Li2Ca3NpO6 (space group C2/m)
functional: r2SCAN shifted to the HSE06 gap
refractive index at 589 nm (along b): 1.86
refractive index at 589 nm (at 5° from a): 1.87
refractive index at 589 nm (nearly perpendicular to the ab plane): 1.91

Sr2YInS5 (space group Cmc2_1)
functional: r²SCAN
formation energy: -2.0 eV per atom

HfB2O5 (space group P2_1/c)
functional: r²SCAN
formation energy: -3.0 eV per atom

VTeS2 (space group P2/m)
functional: r2SCAN+rVV10
states at the Fermi level: 0.38 per eV per atom